{"formula": "In4AlPSb4", "sg": "R3m", "xc": "HSE", "unit cell volume (hexagonal axes) [Å³]": 958.6, "number of formula units Z": 3, "volume per atom [Å³]": 31.95}
{"formula": "PtAuZn2Ge2", "sg": "R3m", "xc": "GGA-PBEsol", "unit cell volume (hexagonal axes) [Å³]": 322.5, "number of formula units Z": 3}
{"formula": "Cd3GeLi2Se3Te3", "sg": "#1", "xc": "r²SCAN", "unit cell volume [Å³]": 338.0, "number of atoms in the cell": 12}
{"formula": "MgS5Zn4", "sg": "#119", "xc": "GGA-PBEsol", "unit cell volume (20 atoms) [Å³]": 396.9, "volume per atom [Å³]": 19.84}
{"formula": "B4S4V5", "sg": "#10", "xc": "GGA-PBE", "unit cell volume (Z = 1) [Å³]": 150.2}
{"formula": "PdTa2S4Se2", "sg": "C2/m", "xc": "HSE06+D3(BJ)", "unit cell volume [Å³]": 339.8, "number of atoms in the cell": 18}
{"formula": "AlGaIn2Sb4", "sg": "#6", "xc": "HSE", "unit cell volume [Å³]": 256.3, "number of atoms in the cell": 8, "volume per atom [Å³]": 32.04}
{"formula": "beta-cristobalite SiO2", "sg": "I-42d", "xc": "HSE", "unit cell volume (12 atoms) [Å³]": 185.2}
{"formula": "GeSn", "sg": "#164", "xc": "GGA-PBEsol", "unit cell volume [Å³]": 114.5, "number of formula units Z": 2, "volume per atom [Å³]": 28.64}
{"formula": "GaIn3P4", "sg": "#6", "xc": "GGA-PBE", "unit cell volume [Å³]": 199.7, "number of formula units Z": 1, "volume per atom [Å³]": 24.97}
{"formula": "As2CaS6Si", "sg": "#1", "xc": "r²SCAN", "unit cell volume (60 atoms) [Å³]": 1560, "volume per atom [Å³]": 26.00}
{"formula": "HfLa4O12Zr2", "sg": "#148", "xc": "GGA-PBEsol", "unit cell volume (hexagonal axes) [Å³]": 768.1, "number of atoms in the cell": 57}